{"compound": "tetragonal SnSiO4", "space_group": "No. 141", "method": "r2SCAN meta-GGA", "unit cell volume [Å³]": 254.2, "number of formula units Z": 4, "volume per atom [Å³]": 10.59}
{"compound": "trigonal CrMnBi2", "space_group": "No. 164", "method": "PET-OMat-S (machine-learned potential)", "cell volume [Å³]": 93.32, "number of atoms in the cell": 4, "volume per atom [Å³]": 23.33}
{"compound": "rhombohedral Li2Si", "space_group": "No. 166", "method": "HISS", "volume of the conventional unit cell (hexagonal axes, 18 atoms) [Å³]": 300.4}
{"compound": "LiTlCoS2", "space_group": "Cccm", "method": "r2SCAN meta-GGA", "volume of the conventional unit cell [Å³]": 412.6, "number of atoms in the cell": 20}
{"compound": "orthorhombic Cs5KS6", "space_group": "No. 38", "method": "r2SCAN meta-GGA", "volume of the unit cell [Å³]": 925.6, "number of atoms in the cell": 24}
{"compound": "tetragonal LaMg6Zn2", "space_group": "No. 123", "method": "r2SCAN meta-GGA", "cell volume V (9 atoms) [Å³]": 203.8, "volume per atom [Å³]": 22.65}
{"compound": "tetragonal TiAg", "space_group": "No. 123", "method": "PET-MAD-S 1.6 (machine-learned potential)", "unit cell volume (Z = 1) [Å³]": 33.84}
{"compound": "β-magnesium silicide", "method": "DFT (PBEsol)", "unit cell volume [Å³]": 252.7, "number of formula units Z": 4}
{"compound": "hexagonal NaNbTe2", "space_group": "No. 194", "method": "r²SCAN+rVV10", "volume of the unit cell (8 atoms) [Å³]": 200.5}
{"compound": "IrRh3", "space_group": "Pmmm", "method": "AM05", "cell volume V [Å³]": 54.02, "number of atoms in the cell": 4}
{"compound": "monoclinic ZrSe3 (zirconium triselenide)", "space_group": "No. 11", "method": "r2SCAN meta-GGA", "cell volume (8 atoms) [Å³]": 199.8}
{"compound": "monoclinic Ca5ZnO6", "space_group": "No. 12", "method": "HSE06 hybrid DFT", "unit cell volume (Z = 2) [Å³]": 314.3, "volume per atom [Å³]": 13.10}